Simulation summary

When Sn [P63/mmc] is calculated with r²SCAN, the resistivity × MFP, worst axis is 7.29 ×10⁻¹⁶ Ω m².
We ran r²SCAN on Np2PdNaS4 [Cmcm] and found that its electronic density of states at the Fermi level N(E_F) is 0.32 per eV per atom.
We ran r²SCAN on CaRh2O6 [P-31m] and found that its formation enthalpy is -1.32 eV per atom.
When Ta2Te3 [C2/m] is calculated with rev-vdW-DF2, the calculated VBM–CBM gap is 0.00 eV.
We ran r²SCAN on the Ti 2p core level of tetragonal BaTiO3 [P4mm] (reference: titanium, in space group 194) and found that its BE relative to the VBM is 455.52 eV, its core-electron binding energy shift (ΔCEBE) is 1.72 eV, its initial-state core-level shift is 0.00 eV and its core-hole screening contribution to the binding energy shift is 1.72 eV.
We ran r²SCAN+rVV10 on SiO2 [Cmcm] (no spin) and found that its formation enthalpy is -3.02 eV per atom. When SiO2 (low quartz, P3121) is measured, the formation enthalpy is -3.1468 eV/atom (298.15 K, fluorine combustion calorimetry).
We ran r²SCAN on Mg2YCo2 [I4/mmm] and found that its formation enthalpy is 0.11 eV per atom.
When NbZr2N3 [P-3m1] is calculated with LDA, the electronic density of states near the Fermi level (within about 0.2 eV) is 0.352 states/eV per atom.
We ran r²SCAN + SOC on C10H22Cl6Ga2Se2 [P-1] and found that its spin-splitting energy ΔE (VB) is 0.00 meV, its linear-in-k valence-band spin-splitting parameter is 0.00 eV Å, its spin splitting Δ_CB is 0.00 meV and its linear spin-splitting coefficient of the conduction band is 0.00 eV Å.
When La2O6S [C2/c] is calculated with r²SCAN+rVV10, the bulk modulus is 117 GPa.
We ran r²SCAN on the (110) facet of Al5Ga4 [Cmmm] (GaAl2-terminated, with GaAl2 beneath) and found that its workfunction is 4.08 eV.
We ran r²SCAN on Ga4Cr2Hf [I4/mmm] and found that its formation enthalpy is -0.23 eV per atom.
We ran MS2 on LiNaHSiB3O8 [P21/c] and found that its stiffness matrix element C33 is 131 GPa, its stiffness matrix element C44 is 34.8 GPa and its stiffness matrix element C66 is 30.2 GPa.
When PtNiCo2 [I-4m2] is calculated with r²SCAN, the average interband contribution to Im(ε) in the 800–2500 nm range is 44.
We ran r²SCAN+rVV10 on Pd (100) [Fm-3m] covered by Cr3Si (100) [Pm-3n] and found that its W_sep is 4.53 J m⁻², its shortest distance across the interface is 2.35 angstrom and its work function of Cr3Si minus that of Pd is -0.259 eV.
When the Ag_Ba–Ba_Ag double antisite in AgBa [Pnma] (charge: 0) is calculated with r²SCAN, the ΔE for site exchange of a nearby atom pair is 2.55 eV.
When NaLiGa2Si4O12 [C2] is calculated with r²SCAN, the hull distance is 10 meV per atom, the atomisation energy per atom is 5.75 eV per atom and the volumetric mass density is 3.81 g cm⁻³.
When an isolated Zr solute atom in Ir3Si [I4/mcm] is calculated with r²SCAN (remark: it replaces Si), the solution energy at the solubility limit is 1.61 eV and the change in volume on solute incorporation is 9.1 Å³ per solute atom.
When Mo4Ti2Si5 [Ibam] is calculated with r²SCAN, the avg. Bader vol. (Ti) is 10.5 Å^3, the avg. Bader vol. (Mo) is 15.3 Å^3 and the avg. Bader vol. (Si) is 15.4 Å^3.
We ran r²SCAN on O on P's site next to interstitial H in zinc-blende GaP [F-43m] and found that its pairing energy (positive = bound) for (O_P–H_i)²⁺ formed from O_P⁺ + H_i⁺ is 0.49 eV and its pairing energy (positive = bound) for (O_P–H_i)⁰ formed from O_P⁺ + H_i⁻ is 2.03 eV.
We ran DSH on NaRa2ReO6 [Fm-3m] and found that its calculated VBM–CBM gap is 4.22 eV.
When Pd2Pt [I4/mmm] is calculated with PBEsol, the bulk modulus is 232 GPa.
When Y2Ni3P [Fmmm] is calculated with r²SCAN, the mean net atomic charge of Y from Bader analysis is 1.73 e, the mean net atomic charge of Ni from Bader analysis is -0.76 e and the mean net atomic charge of P from Bader analysis is -1.18 e.
When Hf2ON2 [C2/m] is calculated with r²SCAN, the valence-band separation E_v1 − E_v2 is 0.16 eV.